{"formula": "AgCuNa4Cl6", "sg": "#65", "xc": "DFT (r2SCAN)", "unit cell volume (Z = 2) [Å³]": 502.6}
{"formula": "Cu3RuSr2As4", "sg": "#21", "xc": "DFT (r2SCAN)", "unit cell volume [Å³]": 393.4, "number of atoms in the cell": 20, "volume per atom [Å³]": 19.67}
{"formula": "VZr2HfN4", "sg": "#187", "xc": "DFT (r2SCAN)", "unit cell volume (Z = 1) [Å³]": 88.67}
{"formula": "K2As4S7", "sg": "#15", "xc": "DFT (r2SCAN)", "unit cell volume [Å³]": 1343, "number of atoms in the cell": 52}
{"formula": "In2Ba3O5Cl2", "sg": "#139", "xc": "r2SCAN+rVV10", "unit cell volume (Z = 2) [Å³]": 447.4}
{"formula": "Co5ZnAl4", "sg": "C2/m", "xc": "DFT (r2SCAN)", "unit cell volume [Å³]": 225.4, "number of atoms in the cell": 20, "volume per atom [Å³]": 11.27}
{"formula": "TlCs3PoS", "sg": "#31", "xc": "optB86b-vdW", "unit cell volume (Z = 2) [Å³]": 520.3}
{"formula": "CeRbGeS4", "sg": "#11", "xc": "r2SCAN+rVV10", "unit cell volume (14 atoms) [Å³]": 373.9}
{"formula": "Sc3B2N4", "sg": "Immm", "xc": "DFT (r2SCAN)", "unit cell volume (Z = 2) [Å³]": 179.6, "volume per atom [Å³]": 9.980}
{"formula": "C22H25Br2NO2S2Sn", "sg": "#2", "xc": "HSE06+D3(BJ)", "unit cell volume (110 atoms) [Å³]": 1258, "volume per atom [Å³]": 11.43}
{"formula": "ordered Mg0.25Hg0.5Zn0.25S", "sg": "#121", "xc": "hybrid DFT (HSE06)", "unit cell volume (16 atoms) [Å³]": 376.0}
{"formula": "ZnGa2GeN4", "sg": "P-42m", "xc": "DFT (r2SCAN)", "unit cell volume [Å³]": 90.72, "number of atoms in the cell": 8}
{"formula": "Ga4SrO7", "sg": "#15", "xc": "DFT (r2SCAN)", "unit cell volume (48 atoms) [Å³]": 683.0}
{"formula": "Mn4SiTe2", "sg": "#129", "xc": "r2SCAN+rVV10", "unit cell volume (Z = 2) [Å³]": 323.3}
{"formula": "calcium ferrite", "sg": "#148", "xc": "r2SCAN+U", "unit cell volume (hexagonal axes) [Å³]": 1884, "number of formula units Z": 18}
{"formula": "Mn3Fe3Co2Ni4", "sg": "P4mm", "xc": "DFT (r2SCAN)", "unit cell volume [Å³]": 143.4, "number of atoms in the cell": 12}
{"formula": "Co4NiPtGa6", "sg": "I4/mmm", "xc": "r2SCAN+SOC", "unit cell volume (24 atoms) [Å³]": 292.1}
{"formula": "OsScP", "sg": "#189", "xc": "DFT (r2SCAN)", "unit cell volume [Å³]": 134.5, "number of formula units Z": 3}
{"formula": "Mg3ZnSe2Te2", "sg": "R3m", "xc": "DFT (r2SCAN)", "unit cell volume (hexagonal axes) [Å³]": 687.8, "number of formula units Z": 3}
{"formula": "Al8Fe4Yb", "sg": "#139", "xc": "DFT (r2SCAN)", "unit cell volume (Z = 2) [Å³]": 378.8, "volume per atom [Å³]": 14.57}
{"formula": "AlTiSi", "sg": "#6", "xc": "DFT (r2SCAN)", "unit cell volume [Å³]": 89.78, "number of formula units Z": 2, "volume per atom [Å³]": 14.96}
{"formula": "Ta3Al3N8", "sg": "#6", "xc": "SevenNet-l3i5 (machine-learned potential)", "unit cell volume [Å³]": 190.3, "number of formula units Z": 1}
{"formula": "HgB4Se4", "sg": "#164", "xc": "DFT (r2SCAN)", "unit cell volume (Z = 1) [Å³]": 164.6, "volume per atom [Å³]": 18.29}
{"formula": "InKTe2", "sg": "#140", "xc": "PET-OMat-S+D3(BJ) (machine-learned potential)", "unit cell volume (16 atoms) [Å³]": 536.0}